First-principles data

Compound  Space group  Case  Method  Remark  Result
Zn₄CdTe₄Se  #44  Cr replacing Zn  r2SCAN+rVV10, against HSE06's band edges  -  donor level below the CBM 1.65 eV; acceptor ionization energy 1.35 eV; deepest defect level measured from the nearest band edge 0.68 eV
MgBaO₂  #152  H in an interstitial position  r2SCAN, against HSE06's band edges  -  donor level below the CBM 1.70 eV; deepest defect level measured from the nearest band edge 1.70 eV; acceptor ionization energy 3.00 eV; H⁺ interstitial formation energy at the top of the valence band (chemical potential from H₂ gas) -1.48 eV
PNF₂  #36  Fe replacing P  r2SCAN+rVV10, against HSE06's band edges  -  donor level below the CBM 7.04 eV; acceptor ionization energy 3.04 eV; deepest defect level measured from the nearest band edge 3.04 eV; defect-related photoluminescence (PL) peak energy 3.80 eV; defect capture barrier E_b (classical) 4.43 eV
Bi2S3  Pnma  interstitial P  r2SCAN+rVV10, against HSE06's band edges  -  donor level below the CBM 0.47 eV; acceptor ionization energy 1.51 eV
MgSiAsP  I212121  interstitial Cu  a hydrogen-like model (on r2SCAN's band mass)  a hydrogen-like estimate  donor level below the CBM 0.04 eV; deepest defect level measured from the nearest band edge 0.04 eV
Al₃GaSb₄  #31  H in an interstitial position  r2SCAN, against HSE06's band edges  -  donor level below the CBM 0.93 eV; acceptor ionization energy 0.41 eV; deepest defect level measured from the nearest band edge 0.41 eV; formation energy of interstitial H⁺ with the Fermi level at the valence band maximum 1.53 eV
SnBi₁₂O₂₀  #197  Cu in an interstitial position  r2SCAN, against HSE06's band edges  -  donor level below the CBM 0.52 eV; deepest defect level measured from the nearest band edge 1.36 eV; acceptor ionization energy 3.00 eV
In₂BaSe₄  #70  Cr replacing In  r2SCAN+rVV10, against HSE06's band edges  -  donor level below the CBM 1.98 eV; acceptor ionization energy 1.95 eV; deepest defect level measured from the nearest band edge 0.72 eV
monoclinic ZrO₂  -  Mg replacing Zr  r2SCAN, against HSE06's band edges  -  donor level below the CBM 4.30 eV; acceptor ionization energy 1.26 eV; deepest defect level measured from the nearest band edge 1.26 eV